Calculated properties

Q: What does DFT-r2SCAN give for Al3Ru2Rh [P4/mmm, no. 123]?
A: The unit-cell volume (6 atoms) is 79.38 Å³ and the volume per atom is 13.23 Å³.

Q: What does r²SCAN+rVV10 give for Na2IrO6H6 [P-1, no. 2]?
A: The unit cell volume is 129.3 Å³, the number of formula units Z is 1 and the volume per atom is 8.620 Å³.

Task: estimate the r²SCANh result for BaSr4Lu2Bi4O18 [P21].
Answer: unit cell volume (Z = 2) 857.8 Å³

Q: What does PET-OMat-S (machine-learned potential) give for GePb2SiC3Sn [P1, no. 1]?
A: The volume of the conventional unit cell is 148.8 Å³ and the number of atoms in the cell is 8.

Task: estimate the DFT-r2SCAN result for KNiSnO4 [C2/m].
Answer: conventional cell volume 402.4 Å³ and number of formula units Z 4

Q: What does MACE-MPA-0 (machine-learned potential) give for HgLi4P2 [R-3m, no. 166]?
A: The unit-cell volume (hexagonal axes) is 404.0 Å³ and the number of atoms in the cell is 21.

Task: estimate the DFT-r2SCAN result for Be13C5N2 [I-4m2, no. 119].
Answer: cell volume (40 atoms) 272.0 Å³

Task: estimate the DFT-PBE result for β-quartz GeO2 [P6222].
Answer: conventional cell volume (Z = 3) 151.6 Å³ and volume per atom 16.85 Å³

Q: What does DFT-r2SCAN give for antiperovskite Na3OCl?
A: The unit cell volume is 89.10 Å³ and the number of atoms in the cell is 5.

Task: estimate the r²SCAN+rVV10 result for Bi3Pd8Li5 [Pm-3m, no. 221].
Answer: volume of the unit cell 252.5 Å³ and number of atoms in the cell 16

Task: estimate the DFT (LDA) result for SnMoTe4 [Cm].
Answer: cell volume V 319.9 Å³, number of atoms in the cell 12 and volume per atom 26.66 Å³

Task: estimate the DFT-HSE06 result for In3BP4 [Amm2, no. 38].
Answer: volume of the conventional unit cell 348.5 Å³ and number of atoms in the cell 16

Task: estimate the DFT-HSE06 result for HfZrC [Pmn21].
Answer: unit-cell volume (6 atoms) 100.2 Å³

Q: What does DFT-PBEsol give for InBa3O4F [I4/mcm, no. 140]?
A: The unit cell volume (Z = 4) is 634.7 Å³.

Task: estimate the DFT-r2SCAN result for ZnCuNi3La [P2/m, no. 10].
Answer: volume of the unit cell (6 atoms) 88.68 Å³

Task: estimate the DFT-HSE06 result for Sn6SiO8 [F-43m, no. 216].
Answer: unit cell volume 1118 Å³, number of atoms in the cell 60 and volume per atom 18.64 Å³

Task: estimate the DFT-PBE result for Ba2FeTaO6 [P4/mmm] (remark: not the ground state).
Answer: unit cell volume (Z = 1) 139.0 Å³

Task: estimate the DFT-PBEsol result for Ga2BaSe2Te2 [Cccm, no. 66].
Answer: cell volume V 879.3 Å³ and number of formula units Z 4

Task: estimate the PBE+rVV10L result for InSc3N4 [Pm-3m, no. 221].
Answer: cell volume V 94.75 Å³ and number of formula units Z 1

Task: estimate the PBE+U result for CoScBO4 [Pmc21, no. 26].
Answer: conventional cell volume 296.8 Å³, number of atoms in the cell 28 and volume per atom 10.60 Å³

Q: What does vdW-DF-cx give for Al2O2ClF [P21/m, no. 11]?
A: The volume of the unit cell (12 atoms) is 161.4 Å³.

Q: What does PET-OMAD-S (machine-learned potential) give for half-Heusler SnPtTi?
A: The unit cell volume is 232.9 Å³ and the number of formula units Z is 4.

Task: estimate the r²SCAN+rVV10 result for MgHf4S8 [F-43m].
Answer: conventional cell volume (52 atoms) 1133 Å³

Q: What does DFT-r2SCAN give for Ga4Mg4AgK2NOF24 [Pm, no. 6]?
A: The unit cell volume (37 atoms) is 532.4 Å³.